{"compound": "Sc6Ir3RuTl2", "space_group": "No. 107", "method": "GGA-PBEsol", "cell volume [Å³]": 438.5, "number of formula units Z": 2}
{"compound": "LaNi2ZnAl4", "space_group": "No. 71", "method": "r2SCAN meta-GGA", "cell volume (16 atoms) [Å³]": 269.8}
{"compound": "cupric nitrate (Cu(NO3)2)", "space_group": "No. 147", "method": "r2SCAN+U+rVV10", "cell volume (27 atoms) [Å³]": 447.9}
{"compound": "Ti4CN3", "space_group": "Cmmm", "method": "PET-OMAD-S (machine-learned potential)", "cell volume [Å³]": 150.6, "number of formula units Z": 2}
{"compound": "TiSn9O20", "space_group": "No. 12", "method": "r2SCAN meta-GGA", "cell volume [Å³]": 716.4, "number of atoms in the cell": 60}
{"compound": "CuNbF6", "space_group": "No. 225", "method": "GGA-PBEsol", "cell volume [Å³]": 532.4, "number of formula units Z": 4}
{"compound": "CsRb4CuSb2", "space_group": "R-3m", "method": "HSE06 hybrid DFT", "cell volume (hexagonal axes, Z = 3) [Å³]": 994.9}
{"compound": "Sm3Fe2Ge7", "space_group": "No. 65", "method": "r2SCAN meta-GGA", "cell volume [Å³]": 459.8, "number of atoms in the cell": 24}
{"compound": "LaNiPdAs2", "space_group": "No. 22", "method": "PET-OMat-S (machine-learned potential)", "cell volume (Z = 4) [Å³]": 375.0}
{"compound": "H2PbRu2As2O10", "space_group": "No. 12", "method": "GGA-PBE", "remark": "not the ground state", "cell volume [Å³]": 418.6, "number of formula units Z": 2}
{"compound": "CaPt2Sb2", "space_group": "No. 129", "method": "GGA-PBEsol", "cell volume [Å³]": 223.5, "number of formula units Z": 2}
{"compound": "LaSrSb2As2", "space_group": "Amm2", "method": "MACE-MPA-0 (machine-learned potential)", "cell volume [Å³]": 342.2, "number of formula units Z": 2}
{"compound": "MgVO(PO4)", "space_group": "No. 15", "method": "r2SCAN meta-GGA", "cell volume [Å³]": 350.1, "number of formula units Z": 4, "volume per atom [Å³]": 10.94}
{"compound": "gallium(II) chloride (GaCl2)", "space_group": "No. 52", "method": "r2SCAN meta-GGA", "cell volume (24 atoms) [Å³]": 666.7, "volume per atom [Å³]": 27.78}
{"compound": "Ni3Mg", "space_group": "No. 139", "method": "MACE-MPA-0 (machine-learned potential)", "cell volume (8 atoms) [Å³]": 97.58}
{"compound": "TiInBr6", "space_group": "R-3", "method": "GGA-PBEsol", "cell volume (hexagonal axes, Z = 3) [Å³]": 663.3}